Computed values

1. YPt7Sb2P2 in I4/mmm: r2SCAN meta-GGA calculated E_gap 0.00 eV
2. HoMnB4 in Pbam, no. 55: r2SCAN meta-GGA (remark: 4f levels left out) calculated E_gap 0.00 eV
3. Ba3PtGa2 in C2/c, no. 15: r2SCAN meta-GGA calculated E_gap 0.00 eV
4. Cu2CdO4 in I41/a: DD-r2SCANH with spin-orbit coupling calculated E_gap 1.43 eV